Computed values

Crystal & Space group & Functional & Result \\
\hline
strontium nitride chloride (Sr2NCl) & R-3m & r2SCAN & conventional cell volume (hexagonal axes, Z = 3) 276.4 Å³; volume per atom 23.03 Å³ \\
palladium ruthenium silicide PdRuSi & P-62m & PET-OMat-S (machine-learned potential) & cell volume 127.5 Å³; number of formula units Z 3; volume per atom 14.17 Å³ \\
cesium lithium calcium telluride CsLiCaTe2 & I-4m2 & HSEsol & unit-cell volume 374.2 Å³; number of atoms in the cell 10 \\
niobium platinum silicide Nb2PtSi2 & Immm & PBEsol & cell volume (10 atoms) 150.8 Å³ \\
Pb4Hg2Se5Te & P-3m1 & PBEsol & unit-cell volume 325.8 Å³; number of formula units Z 1 \\
Hf2ZrPdNiCuAl3 & Pm & BEEF-vdW & unit cell volume 150.9 Å³; number of atoms in the cell 9 \\
thulium cobalt boride TmCo4B & P6/mmm & PBE & conventional cell volume (12 atoms) 145.9 Å³ \\
intermetallic ErFeIn3Al & P-1 & PBE & unit cell volume (Z = 2) 257.6 Å³ \\
molybdenum (Mo) & Im-3m & SevenNet-0 (machine-learned potential) & unit cell volume (2 atoms) 31.78 Å³; volume per atom 15.89 Å³ \\
tin germanide SnGe & P6_3mc & PET-MAD-S 1.6 (machine-learned potential) & unit cell volume 116.2 Å³; number of formula units Z 2 \\
scandium tin nitride Sc18Sn4N17 & R-3m & r2SCAN+rVV10 & unit-cell volume (hexagonal axes, Z = 3) 1528 Å³; volume per atom 13.06 Å³ \\
Zr2HfNbSi4Bi4 & I4mm & PBEsol & cell volume (24 atoms) 489.4 Å³ \\
ScV2N & Cmmm & HSE06 & cell volume V 103.5 Å³; number of atoms in the cell 8 \\
CaZn2S2Te & Imm2 & PBE & volume of the conventional unit cell (12 atoms) 319.5 Å³ \\
Li2Ge2Te3 & R-3m & r2SCAN & volume of the unit cell (hexagonal axes) 529.4 Å³; number of atoms in the cell 21; volume per atom 25.21 Å³ \\
intermetallic CaAg3Ga2 & P6/mmm & PBEsol & unit cell volume (Z = 1) 116.1 Å³ \\
CoSb2O6 & P42/mnm & PBEsol & unit cell volume 203.8 Å³; number of atoms in the cell 18 \\
Ni5P2 & P63cm & r2SCAN & unit cell volume 446.0 Å³; number of formula units Z 6; volume per atom 10.62 Å³ \\
LiAu6In & P-6m2 & r2SCAN & unit-cell volume 139.7 Å³; number of atoms in the cell 8 \\
hafnium zirconium oxide HfZrO3 & C2/m & PBEsol & volume of the unit cell 253.6 Å³; number of formula units Z 4 \\
hafnium aluminum nitride HfAlN & P4/nmm & HSE06 & unit-cell volume (Z = 2) 80.68 Å³ \\
BaSnZrTiO6 & P4mm & PBEsol & unit cell volume (Z = 1) 136.7 Å³ \\
Ge3Si3C2 & Pmm2 & HISS & volume of the conventional unit cell 124.2 Å³; number of formula units Z 1 \\
V2GeC MAX phase & - & r2SCAN & volume of the conventional unit cell 93.84 Å³; number of formula units Z 2; volume per atom 11.73 Å³ \\
LiAg3O4 & Cmmm & r2SCAN & unit cell volume 211.4 Å³; number of atoms in the cell 16 \\
Bi2Sb2Se3 & R-3m & r2SCAN+D4 & cell volume V (hexagonal axes, 21 atoms) 632.3 Å³ \\
La(CN2)Br & P2_1/m & r2SCAN & cell volume 170.4 Å³; number of atoms in the cell 10 \\
ordered W1.5Mo0.5Rh & Fmm2 & PET-MAD-S 1.6 (machine-learned potential) & unit cell volume (24 atoms) 378.3 Å³; volume per atom 15.76 Å³ \\
In3P2Sb & P3m1 & PET-OMat-S (machine-learned potential) & conventional cell volume (Z = 1) 177.7 Å³ \\
HfTi7N8O4 & Imm2 & MACE-MPA-0 (machine-learned potential) & unit-cell volume 593.7 Å³; number of formula units Z 2; volume per atom 14.84 Å³ \\
cadmium pyroborate (Cd2B2O5) & P-1 & PBEsol & unit cell volume 211.2 Å³; number of formula units Z 2 \\
Zr2Pt2SiGe & Pmn2_1 & PET-OMat-S (machine-learned potential) & cell volume (12 atoms) 203.6 Å³ \\